Calculated properties

| Formula | Symmetry | System | Functional | net spin moment [μB per atom] |
|---|---|---|---|---|
| A15 Ti3Ir | Pm-3n | - | revPBE | 0.00 |
| cerium antimonide | Fm-3m | (001)-oriented surface, thickness t = 6.3 Å | DFT-PBEsol | 0.47 |
| V3O3(PO4)2 | P21/c | - | r²SCAN+U | 0.19 |
| Cu2GaVS4 | I-4 | - | DFT-HSE06 | 0.25 |